PbCdTe2 in P3m1 was studied in LDA, where its volume of the unit cell (Z = 1) equals 153.4 Å³.
hafnium trihydride in Pm-3n was studied in r²SCAN, where its unit cell volume equals 54.56 Å³ and its number of formula units Z equals 2.
Cs2RbNbOF5 in I4mm was studied in r²SCAN, where its cell volume (20 atoms) equals 416.2 Å³ and its volume per atom equals 20.81 Å³.
Within TM, TiScN2 in P4/mmm is found to have a unit-cell volume (Z = 1) of 41.59 Å³.
Within HSE, Ga2HgHf in P4/mmm is found to have a unit-cell volume of 72.90 Å³ and a number of formula units Z of 1.
rhombohedral cadmium metastannate was studied in SevenNet-0 (machine-learned potential), where its conventional cell volume (hexagonal axes) equals 407.9 Å³ and its number of atoms in the cell equals 30.
Within PET-MAD-S 1.6 (machine-learned potential), bismuth antimonide in P2_1/m is found to have a volume of the conventional unit cell of 137.4 Å³, a number of atoms in the cell of 4 and a volume per atom of 34.35 Å³.
Within GGA-PBEsol, ScAl3N4 in Cm is found to have a unit-cell volume of 181.5 Å³ and a number of formula units Z of 2.
Co2Ag2AlAs in P3m1 was studied in GGA-PBE, where its volume of the unit cell equals 92.18 Å³ and its number of atoms in the cell equals 6.
MnGdGe2O7 in Cmme was studied in r²SCAN+U, where its cell volume V (Z = 4) equals 505.6 Å³ and its volume per atom equals 11.49 Å³.
β-mercury(II) sulfide was studied in GGA-PBEsol, where its volume of the conventional unit cell (8 atoms) equals 204.2 Å³ and its volume per atom equals 25.53 Å³.
Within r²SCAN, MoTi4HfN6 in P4/mmm is found to have a volume of the unit cell of 120.1 Å³ and a number of formula units Z of 1.
Within r²SCAN+rVV10, MoCaSr2O6 in P2_1/c is found to have a volume of the conventional unit cell (20 atoms) of 273.2 Å³.
Within optB88-vdW, magnesium gallium oxide in R3m is found to have a unit cell volume (hexagonal axes, Z = 6) of 452.2 Å³.
Sc3GaN4 in C2/m was studied in GGA-PBEsol, where its cell volume V equals 172.9 Å³ and its number of formula units Z equals 2.
Within RPBE, HgYCsSe3 in Cmcm is found to have a unit cell volume (24 atoms) of 841.2 Å³ and a volume per atom of 35.05 Å³.